Crystal	Symmetry	System	Functional	Remark	Barrier to splitting gaseous H2S in r2SCAN [eV]
Sr2Pt3CuSi4	P-4m2	(103) surface	the study of a molecule's splitting in DFT (r²SCAN, on a path from the gas that only a learned potential relaxed)	on the CuSi side of (103)	0.00